Crystal & Space group & Functional & Volume of the unit cell [Å³] & Number of atoms in the cell \\
\hline
W2SeSTe2 & No. 6 & optB88-vdW & 281.6 & 12 \\